Simulation summary

Calculations on Ag2TcFCl5 (I4mm) with PBEsol yield a density of electronic states g(E) within roughly 0.2 eV on either side of the Fermi level of 0.917 states/eV per atom.

With SOGGA, we obtain for substitutional In on the Sn site (In_Sn) in Pd2CuSn (P4/mmm) (1 of 8 replaced) a density of electronic states g(E) within roughly 0.4 eV on either side of the Fermi level of 0.448 states/eV per atom.